BaZrNi$_{10}$ (space group P6/mmm, hexagonal); DFT-PBEsol (remark: another spin order may be lower); magnetic moment per formula unit: 3.11 μB